Simulation summary

Within HSE03, In7GeN6As2 (P1) (middle pair) (remark: doubtful) is found to have a density of states within about 0.4 eV of the Fermi energy of 0.130 states/eV per atom.
Within r2SCAN+rVV10, rhombohedral VCr2MnTe6 (R3, no. 146) is found to have a Drude plasma energy ħΩ_p of 1.35 eV, a √⟨v_F²⟩ of 1.92 ×10⁵ m/s, an electrical resistivity times electron MFP of 57.5 ×10⁻¹⁶ Ω m², a smallest intraband plasma frequency of 1.32 eV, a maximum plasma energy ħω_p of 1.42 eV and a ρλ along the most favorable axis of 57.4 ×10⁻¹⁶ Ω m².
rock salt scandium arsenide (Fm-3m, no. 225) (no spin) was studied in r2SCAN, where its compression modulus equals 92 GPa.
Within r2SCAN+rVV10, triclinic Ga2MnTeSe3 (P1, no. 1) is found to have a magnitude of the Mn spin magnetic moment with spin-orbit coupling of 4.27 μB.
Within OFR2, hexagonal ordered ScTe0.5S0.5 (P63/mmc, no. 194) (-1.2% biaxial strain in the (0001) plane) is found to have a volume of 20.3 Å³ per atom.
trigonal Nb2TaTe2Se4 (P3m1, no. 156) was studied in r2SCAN+rVV10, where its mean atoms-in-molecules (AIM) charge on Ta equals 1.24 e, its mean atoms-in-molecules (AIM) charge on Nb equals 1.55 e, its mean atoms-in-molecules (AIM) charge on Te equals -0.59 e and its mean atoms-in-molecules (AIM) charge on Se equals -0.79 e.
Within r2SCAN+rVV10, rhombohedral Bi8AuPt3 (R-3, no. 148) is found to have a CIE 1976 lightness of 85, a colour parameter a* of -2, a CIELAB yellow-blue coordinate b* of 0.00 and a colour coordinate C* (CIELAB) of 2.
a Fm-3m Al (100)/Fm-3m K2S (111) stack, fit 2 was studied in r2SCAN+rVV10 (remark: this method failed a lab check: work of separation), where its interfacial work of separation equals 0.264 J/m^2.
Within r2SCAN, monoclinic Rh3Se4 (C2/m, no. 12) is found to have a shortest Rh–Se bond length of 2.43 angstrom.
Within r2SCAN, cubic NiAsSe (P213, no. 198) is found to have a Drude plasma energy ħΩ_p of 3.56 eV, a √⟨v_F²⟩ of 3.96 ×10⁵ m/s and an electrical resistivity times electron MFP of 16.3 ×10⁻¹⁶ Ω m².
monoclinic TbN3O9 (P21/c, no. 14) was studied in r2SCAN+rVV10, where its bulk-to-shear modulus ratio equals 1.84, its v_l equals 3.67 km/s, its S-wave velocity V_S equals 2.06 km/s, its v_m equals 2.29 km/s, its Debye temperature θ_D equals 296 K and its minimal lattice thermal conductivity (k_min) equals 0.82 W/m·K.
a monoclinic Cu4Y4K2Se9(001) slab (C2/m, no. 12) (outermost layer KCu, subsurface Se, from the bulk band edges) was studied in HSE06, where its surface ionization potential equals 4.76 eV.
tetragonal Sn2PtFeNb2 (I-42d, no. 122) was studied in evGW@r2SCAN, where its calculated E_g equals 0.30 eV.
I-42d ZnSnP2(110) on F-43m AlAs(110) was studied in r2SCAN+rVV10, where its interfacial work of separation equals 1.95 J/m^2, its minimum atom–atom separation across the interface equals 2.35 angstrom and its interface dipole barrier equals 0.09 eV.
tetragonal AuMgBa2 (P4/mmm, no. 123) was studied in AM05, where its volume equals 34.8 Å³ per atom.
rhombohedral Ge2O3 (R-3, no. 148) was studied in r2SCAN+rVV10 and r2SCAN, where its Frohlich constant for electrons equals 2.21, its polaron binding energy for electrons equals 173 meV, its electron effective mass including polaronic renormalisation equals 1.9 m0, its Fröhlich polaron coupling constant for holes equals 1.66, its E_b (hole polaron) equals 130 meV and its polaron effective mass m_p* (holes) equals 0.96 m0.
Within PBE0@PBE, trigonal Al3Ga2InN6 (P3m1, no. 156) (-2.25% biaxial strain in the (0001) plane) is found to have a calculated E_g of 2.87 eV.
BaSr3Zr4O12 (Pm) was studied in r2SCAN, where its P_sp equals 3.0 μC/cm2, its upper-bound estimate of the polarization reversal barrier E_b equals 11.5 meV per atom, its upper limit on the depth of the polar energy well equals 11.5 meV per atom, its ideal polarisation reversal field (upper limit) equals 66.9 MV/cm and its energy difference ΔE (non-polar reference minus polar structure) equals 11.5 meV per atom.
Within r2SCAN+rVV10 with HSE06 band edges, Pm-3m BaZrO3 (110) deposited on Pnma LaInO3 (001) is found to have a ΔE_v (film relative to the substrate) of -0.440 eV and a ΔE_c (film relative to the substrate) of -0.111 eV.
Holes in Y2CH2 (P-3m1) was studied in r2SCAN + SOC (remark: The undoped crystal's own electrons and holes change the coefficient by 10 μV/K or more up to 10²⁰ per cm³ at 300 K, up to 10²⁰ at 600 K and up to 10²⁰ at 900 K, and the second set's often at heavier doping and lower temperature too. Those values, of which some even have their sign reversed, hang on the overlap, and on giving electrons and holes the same relaxation time. r2SCAN can close a real gap. HSE06 gives these bands no gap), where its Seebeck coefficient at 300 K and a carrier concentration of 1e+18 cm⁻³ equals -27 uV/K, its Seebeck coefficient at 300 K and a carrier concentration of 1e+19 cm⁻³ equals -27 uV/K, its Seebeck coefficient at 300 K and a carrier concentration of 1e+20 cm⁻³ equals -22 uV/K and its Seebeck coefficient at 300 K and a carrier concentration of 1e+21 cm⁻³ equals 5 uV/K.
Sr2HfZrO6 (Cm) was studied in PBEsol, where its average ε_∞ equals 4.018 and its mean long-wavelength refractive index equals 2.005.
Ba2LaMoO6 (P21/c) was studied in r2SCAN+U shifted to the HSE06 gap, where its calculated absorption onset relative to the band gap equals 0.55 eV, its direct absorption onset at α = 10 μm⁻¹ equals 1.86 eV, its α_direct at λ = 589 nm equals 2.7 per μm and its ideal solar cell efficiency η (thickness L = 0.5 μm, direct absorption) equals 11.9 %.
tetragonal GdKTe4 (P4/nbm, no. 125) was studied in r2SCAN, where its formation enthalpy equals -1.10 eV atom⁻¹.
cubic ZnRuMnZr3O (F-43m, no. 216) was studied in a learned potential, on a structure that the potential relaxed and DFT didn't, where its mean atomic volume of the structure optimised with a machine-learned potential and not with DFT equals 15.37 Å³ per atom, its formation energy from a machine-learning potential on its own relaxed structure without DFT relaxation equals -1.068 eV atom⁻¹ and its ΔE_MLIP vs. competing phases (MLIP-relaxed, not DFT-relaxed) equals 79 meV per atom.
Within r2SCAN, tetragonal In5La4Ba (P4/mmm, no. 123) is found to have an interband imaginary permittivity ε″ at 3 eV of 8.3 and an interband imaginary permittivity ε″ at 5 eV of 5.2.
Li14P2O3N6 (P-3) was studied in r2SCAN, where its electric field gradient V_zz at P equals 8.93 ×10²¹ V/m², its EFG asymmetry parameter η at the P site equals 0.00, its electric field gradient V_zz at N equals 3.16 ×10²¹ V/m², its EFG asymmetry parameter η at the N site equals 0.25, its magnitude of the N quadrupole coupling constant equals 1.56 MHz and its highest ν_NQR(N) equals 1.27 MHz.
tetragonal Co2LaSrSi2 (P4mm, no. 99) was studied in r2SCAN, where its magnitude of the La quadrupole coupling constant equals 40.1 MHz, its highest ν_NQR(La) equals 8.60 MHz, its electric field gradient V_zz at Co equals -3.68 ×10²¹ V/m², its EFG asymmetry parameter η at the Co site equals 0.05, its magnitude of the Co quadrupole coupling constant equals 37.3 MHz and its highest ν_NQR(Co) equals 8.00 MHz.
Within r2SCAN+U, triclinic Ti3Fe9O16 (P1, no. 1) is found to have a density ρ of 4.85 g/cc and an E_hull (compound itself excluded from the hull) of 14 meV per atom.
Within r2SCAN+rVV10, Ag2HgSnTeSe3 (Cm) is found to have a C44 of 17.6 GPa, a C55 of 15.9 GPa, a C66 of 6.1 GPa, a C15 of 3.3 GPa, a C25 of 3.7 GPa and a C35 of 3.6 GPa.
non-crystalline Hf0.79Y0.21O1.676N0.146 was studied in r2SCAN+rVV10 (remark: a learned potential made the glass; this method failed its lab check; its conductivities tend to be low), where its κ_AF(600 K) equals 0.991 W/m·K.
Within r2SCAN, tetragonal V3B2 (P4/mbm, no. 127) (at 300 K) is found to have a frequency at which the normalised accumulated lattice thermal conductivity reaches 50% of 165 cm⁻¹ and a frequency at which the normalised accumulated lattice thermal conductivity reaches 90% of 256 cm⁻¹.
monoclinic TaSe3 (tantalum triselenide) (P21/m, no. 11) was studied in HSE06 + SOC, where its thermopower S (undoped, T = 300 K) equals 39 uV/K, its thermopower S (undoped, T = 600 K) equals 17 uV/K and its thermopower S (undoped, T = 900 K) equals 2 uV/K.